DFT results

| crystal | symmetry | system | method | remark | result |
|---|---|---|---|---|---|
| W3Pt | P2/m | - | HSE06 | - | density of states within about 0.4 eV of the Fermi level 0.571 states/eV per atom; highest zone-centre vibration of the computed cell 200.6 cm⁻¹ |
| Y2PtAl | P4/mmm | neutral Y-on-Al antisite, 32-atom cell | HSE06 | - | density of states within about 0.4 eV of the Fermi level 0.457 states/eV per atom |
| LaPdAuSn2 | P4/nmm | - | r²SCAN | - | density of states within about 0.4 eV of the Fermi level 0.401 states/eV per atom |
| SrCuMnSe3 | P21/m | neutral manganese-on-copper antisite (Mn(Cu)), 24-atom host supercell | r²SCAN | - | density of states within about 0.4 eV of the Fermi level 0.409 states/eV per atom; spin polarisation near the Fermi level 91.79 %; net spin moment of the cell 22 μB; largest spin moment on one atom 4.286 μB |
| Mn2Rh9Cu | P4/mmm | neutral Cu-on-Mn antisite, 48-atom cell | r²SCAN | - | density of states within about 0.4 eV of the Fermi level 1.262 states/eV per atom; spin polarisation near the Fermi level 30.93 %; net spin moment of the cell 22.43 μB; largest spin moment on one atom 3.837 μB |
| ZrMoSi | Pnma | substitutional gold on the molybdenum site (Au(Mo)), Au doping level: 25% | WC | - | density of states within about 0.4 eV of the Fermi level 0.559 states/eV per atom |
| W2MoCrN4 | P-6m2 | - | r²SCAN | - | density of states within about 0.4 eV of the Fermi level 0.528 states/eV per atom |
| Sr2N2H | C2/c | - | GGA-PBEsol | - | density of states within about 0.4 eV of the Fermi level 0.397 states/eV per atom |
| Ca3Mg2Al | P2/m | - | GGA-PBEsol | - | density of states within about 0.4 eV of the Fermi level 0.704 states/eV per atom |
| Nb2W2S7Te | P3m1 | - | OFR2 | - | density of states within about 0.4 eV of the Fermi level 0.441 states/eV per atom |
| Mo3TaSe6Te2 | P2/m | - | r²SCAN | - | density of states within about 0.4 eV of the Fermi level 0.504 states/eV per atom |
| PtCo2Ni2Si10 | R3m | under 3 GPa | r2SCAN+rVV10 | - | density of states within about 0.4 eV of the Fermi level 0.195 states/eV per atom |
| TaWFe2Co8 | P-4m2 | - | GGA-PBEsol | - | density of states within about 0.4 eV of the Fermi level 1.301 states/eV per atom; spin polarisation near the Fermi level -49.64 %; largest spin moment on one atom 2.577 μB |
| MnCuPt8 | P4/m | - | mBEEF | not the ground state | density of states within about 0.4 eV of the Fermi level 1.011 states/eV per atom; spin polarisation near the Fermi level 3.63 %; largest spin moment on one atom 4.116 μB |
| Ta6SeS | Pm-3 | - | OFR2 | - | density of states within about 0.4 eV of the Fermi level 0.487 states/eV per atom |
| orthorhombic copper germanium selenide | - | - | mBEEF | - | density of states within about 0.4 eV of the Fermi level 0.165 states/eV per atom |